Computed values

In3Al2NSb4 [R3m] by PET-MAD-S 1.6 (machine-learned potential) -> unit-cell volume (hexagonal axes, Z = 3) 859.6 Å³